Calculated properties

| Compound | Space group | System | Method | Result |
|---|---|---|---|---|
| Zr2AgIn | P4/mmm | - | HISS | lowest optical phonon at the zone centre (negative if imaginary) 96.10 cm⁻¹ |
| lithium tantalum oxide (Li3TaO4) | I-42m | constrained to the Li3VO4 lattice | GAM | lowest optical phonon at the zone centre (negative if imaginary) 252.4 cm⁻¹; mean electronic relative permittivity 3.035; long-wavelength refractive index (mean over directions) 1.742; birefringence (extraordinary less ordinary index) -0.011 |
| ordered Ge0.25Si0.75 | P2/m | -1.5% (010) biaxial strain, out-of-plane dimension fixed | GGA-PBEsol | lowest optical phonon at the zone centre (negative if imaginary) 65.01 cm⁻¹ |
| LiYSSe | R3m | - | r²SCAN | lowest optical phonon at the zone centre (negative if imaginary) 131.1 cm⁻¹; mean electronic relative permittivity 5.690; long-wavelength refractive index (mean over directions) 2.385; birefringence (extraordinary less ordinary index) -0.219 |